{"formula": "C24H23BrO3", "sg": "P1", "xc": "hybrid DFT (HSE06)", "theoretical minimum direct band gap [eV]": 3.74, "bandgap calculated with spin–orbit coupling (SOC) [eV]": 3.64}